crystal & space group & theory & bulk modulus K under hydrostatic loading [GPa] \\
\hline
Ra$_3$SrN$_2$F$_2$ & Cm, no. 8 & r2SCAN, under hydrostatic pressure & 46.7 \\